Calculated properties

rhombohedral SiAsSe3 (R-3) by HSE06+SOC => Seebeck coefficient S of the undoped material at 900 K 38 μV/K
MgIn2SnAs4 (I-42m) by r²SCAN+SOC (remark: The undoped crystal's own electrons and holes change the coefficient by 10 μV/K or more up to 10¹⁸ per cm³ at 600 K and up to 10¹⁹ at 900 K, and the second set's often at heavier doping and lower temperature too. Those values hang on the gap, and on giving electrons and holes the same relaxation time. r2SCAN usually makes a gap too narrow. HSE06 gives these bands a gap of 0.85 eV) => Sa (undoped, 300 K) -766 μV/K, Sa (undoped, 600 K) -366 μV/K, Sa (undoped, 900 K) -234 μV/K, intrinsic Seebeck coefficient along the c axis at room temperature -749 μV/K, intrinsic Seebeck coefficient along the c axis at 600 K -352 μV/K, intrinsic Seebeck coefficient along the c axis at 900 K -220 μV/K
monoclinic Ag2PdP2O7 (C2/c) by r²SCAN+SOC (remark: The undoped crystal's own electrons and holes change the coefficient by 10 μV/K or more up to 10¹⁸ per cm³ at 900 K, and the second set's often at heavier doping and lower temperature too. Those values hang on the gap, and on giving electrons and holes the same relaxation time. r2SCAN usually makes a gap too narrow. HSE06 gives these bands a gap of 3.13 eV) => Seebeck coefficient S of the undoped material at 900 K -342 μV/K
tetragonal Cu2BeSnTe4 (I-4) by r²SCAN+SOC (remark: The undoped crystal's own electrons and holes change the coefficient by 10 μV/K or more up to 10¹⁸ per cm³ at 300 K, up to 10¹⁹ at 600 K and up to 10²⁰ at 900 K, and the second set's often at heavier doping and lower temperature too. Those values, of which some even have their sign reversed, hang on the gap, and on giving electrons and holes the same relaxation time. r2SCAN usually makes a gap too narrow. HSE06 gives these bands a gap of 0.57 eV) => Sa (undoped, 300 K) -87 μV/K, Sa (undoped, 600 K) -65 μV/K, Sa (undoped, 900 K) -45 μV/K, intrinsic Seebeck coefficient along the c axis at room temperature -73 μV/K, intrinsic Seebeck coefficient along the c axis at 600 K -26 μV/K, intrinsic Seebeck coefficient along the c axis at 900 K 11 μV/K